Simulation summary

HSE predicts that Pd3 Sc2 Ti1 (P2/m) has a cell volume per atom of 17.4 Å³ per atom. r2SCAN with HSE06 band edges gives Cl replacing S (ClS) in Be1 Cd1 S2 (Pna2_1) (lattice site 4a (0.05 0.6 0.66), growth environment most favourable for its incorporation) a formation energy with the Fermi level at midgap of 0.45 eV. r²SCAN predicts that PtSbS (P213) has a Pt-5d N(EF) per eV per Pt atom of 0.51, a Sb-5s N(EF) per eV per Sb atom of 0.14, a Sb-5p N(EF) per eV per Sb atom of 0.18 and a S-3p N(EF) per eV per S atom of 0.35. r2SCAN with HSE06 band edges predicts that N replacing S (NS) in Al5 As3 S3 (Pmm2) (2h site at (0.5, 0.34, 0.27), under the most favorable growth conditions for the defect) (remark: further charges may be stable) has a formation energy with the Fermi level at midgap of 1.67 eV. r²SCAN gives BaEu2PdO5 (P4/mbm) (at 300 K) a 50% thermal conductivity accumulation frequency at 100 nm grain size of 73 1/cm and a 90% thermal conductivity accumulation frequency at 100 nm grain size of 269 1/cm. HSE06+D3 gives C2H6Hg (P21/c) (at 0.5 GPa) a calculated lowest direct bandgap of 5.353 eV. r²SCAN gives S1 Se1 Te1 Zn3 (Cm) a wavenumber of the lowest-lying optical phonon at the Brillouin zone centre (negative if imaginary) of 63.27 1/cm, an average high-frequency dielectric constant of 6.634 and an isotropically averaged refractive index n(λ → ∞) of 2.576. r²SCAN gives Ga2 Nb1 (I4_1/amd) a spectral width of the hyperbolic regime of 0.00 eV and a mean interband ε″ (800–2500 nm) of 35. r2SCAN+rVV10 gives Sb1 Te2 Ti2 (R-3m) a total DOS at the Fermi energy calculated with SOC of 0.62 per eV per atom. r2SCAN+U predicts that Li4MnF7 (P-1) has a cell volume per atom of 9.7 Å³ per atom. r²SCAN predicts that Sr6ZnIn3 (P21/m) has a Zn 3d orbital occupancy per atom of 10, a Zn 3d-band center vs. EF (occupied states) of -7.16 eV, an In 5s orbital occupancy per atom of 1.6, an In 5s-band center vs. EF (occupied states) of -5.12 eV, an In 5p orbital occupancy per atom of 3.1 and an In 5p-band center vs. EF (occupied states) of -1.17 eV. MACE-MPA-0 (machine-learned potential) gives Ba3 Be1 N2 O1 (P4/mmm) a wavenumber of the lowest-lying optical phonon at the Brillouin zone centre (negative if imaginary) of 51.89 1/cm. SOGGA gives the Ba4 La1 Mg5 (110) surface (P4/mmm) (11.8 Å thick film) a workfunction of 2.54 eV. HLE16 gives Br1 Ni1 Se1 (C2/m) (lattice fixed to that of PdSeBr) (remark: doubtful: the gap is so narrow that the bands may be inverted) a conduction-band effective mass of 1.09 mₑ. r2SCAN+rVV10 predicts that C8H11N3O3S (P-1) has a C 2p orbital occupancy per atom of 2.8, an occupied C 2p band center relative to the valence band maximum of -4.81 eV, a H 1s orbital occupancy per atom of 0.6, an occupied H 1s band center relative to the valence band maximum of -5.30 eV, an O 2p orbital occupancy per atom of 4.8 and an occupied O 2p band center relative to the valence band maximum of -2.92 eV. r2SCAN with spin–orbit coupling gives Bi2 S6 Sr5 Te2 (P-3m1) (remark: The undoped crystal's own electrons and holes change the coefficient by 10 μV/K or more up to 10¹⁸ per cm³ at 600 K and up to 10¹⁹ at 900 K, and the second set's often at heavier doping and lower temperature too. Those values, of which some even have their sign reversed, hang on the gap, and on giving electrons and holes the same relaxation time. r2SCAN usually makes a gap too narrow. HSE06 gives these bands a gap of 0.61 eV) a conductivity-to-relaxation-time ratio (undoped, a direction, 300 K) of 0.00021 ×10¹⁸ per Ω m s, a conductivity-to-relaxation-time ratio (undoped, a direction, 600 K) of 0.042 ×10¹⁸ per Ω m s and a conductivity-to-relaxation-time ratio (undoped, a direction, 900 K) of 0.27 ×10¹⁸ per Ω m s. HSE gives La2 Na1 O8 Rb4 Ta1 (Cmce) a calculated energy band gap of 4.30 eV. r2SCAN+D3(BJ) predicts that Hf3 S4 Se4 V1 (Pm) has an average interlayer spacing of 5.923 Å. HSE predicts that SrFeTeO6 (C2) has a largest unsigned sphere-projected magnetic moment among iron sites of 3.37 μB and a largest unsigned sphere-projected magnetic moment among oxygen sites of 0.11 μB. r2SCAN+rVV10 gives Mn1 Se1 Te4 Zn4 (I-4) an elastic shear modulus of 22.1 GPa, a Young modulus of 58.1 GPa, a Poisson ratio of 0.32, a D_calc of 5.48 g cm⁻³, an inverse volume compressibility of 52.6 GPa and an elastic anisotropy index Aᵁ of 0.71. DD-RSH-CAM gives a vacant O site (VO) in Ca1 Ge1 O5 Ti1 (C2/c) (Wyckoff 4e, x = 0, y = 0.07, z = 0.25) (remark: further charges may be stable; By its imaginary polar vibration the perfect crystal would distort at 0 K, and these numbers are for the undistorted form) a (2+/1+) defect level above the top of the valence band of 4.54 eV. r²SCAN predicts that the Ge1 Li2 P4 Zn3 (212) surface (P-42m) (remark: may be polar) has a surface formation energy of 0.74 J/m². r2SCAN+U shifted to the HSE06 gap predicts that Ba1 Cr1 O6 U1 (C2) has a long-wavelength refractive index of 2.06, a high-frequency dielectric constant of 4.25, a RI at 589 nm of 2.16, an optical anisotropy Δn in the long-wavelength limit of 0.251, a birefringence (λ = 589 nm) of 0.316 and a direct optical absorption onset E_onset at 1 μm⁻¹ of 2.60 eV. r²SCAN gives La2Mo3O12 (P-421m) a conduction-band effective mass of 2.70 mₑ. r²SCAN gives Cd3 Mg1 (Pm-3m) a D_calc of 7.07 g cm⁻³, a decomposition energy (negative if stable) of 5 meV/atom, an E_coh per atom of 1.28 eV/atom and a DOS at the Fermi level of 0.34 per eV per atom. HSE06 with spin–orbit coupling predicts that holes in NaCl-type ScSb has a Seebeck coefficient (1e+18 cm⁻³ doping, 300 K) of -6 μV K⁻¹, a Seebeck coefficient (1e+19 cm⁻³ doping, 300 K) of -6 μV K⁻¹, a Seebeck coefficient (1e+20 cm⁻³ doping, 300 K) of -5 μV K⁻¹ and a Seebeck coefficient (1e+21 cm⁻³ doping, 300 K) of -1 μV K⁻¹. r²SCAN predicts that Hg1 Pd5 Se1 (P4/mmm) has an incompressibility of 146 GPa. r²SCAN predicts that As1 Ba1 Pt3 (Cmcm) has a calculated band gap with SOC of 0.00 eV. r²SCAN gives LaPdGeSi (Cmcm) a resistivity–mean free path product along the worst axis of 28.2 ×10⁻¹⁶ Ω m². HSE predicts that Cd1 Mg1 O10 Zn8 (Cmmm) has a cell volume per atom of 10.2 Å³ per atom. r²SCAN predicts that Zr2ON2 (P1) has a C11 of 352 GPa, a C12 of 145 GPa, a C13 of 141 GPa, a C22 of 344 GPa, a C23 of 146 GPa and a C33 of 344 GPa. N12 predicts that TaNbWZn (I4/mmm) has a cell volume per atom of 16.2 Å³ per atom.